Computed values

monoclinic germanium oxide (space group C2/m) by HSE06 → minimum distance from Ge to any other atom 1.717 Å